Computed values

NaCl-type MgSe, (100) face | r2SCAN+rVV10 | surface electron affinity at the semilocal level: 2.88 eV | semilocal ionisation potential IP = E_vac − E_V: 5.42 eV
Sc2Ti2O7 [C2/m], (111) face | r2SCAN+rVV10 (remark: about 0.9 eV more on a face of like energy) | surface electron affinity at the semilocal level: 2.90 eV | semilocal ionisation potential IP = E_vac − E_V: 7.09 eV
Ca3Al2P4 [C2/c], (10-1) surface | r2SCAN+rVV10 | surface electron affinity at the semilocal level: 2.63 eV | semilocal ionisation potential IP = E_vac − E_V: 4.13 eV
BiSiTe3 [P-31m], (0001) surface | r2SCAN+rVV10 | surface electron affinity at the semilocal level: 4.13 eV | semilocal ionisation potential IP = E_vac − E_V: 4.91 eV